{"compound": "SnVSe2", "space_group": "P-6m2", "method": "r2SCAN", "interband ε2 at 3 eV": 13, "interband ε2 at 5 eV": 8.0}
{"compound": "CuGaTi2", "space_group": "P4/mmm", "method": "r2SCAN", "interband ε2 at 3 eV": 11, "interband ε2 at 5 eV": 9.4}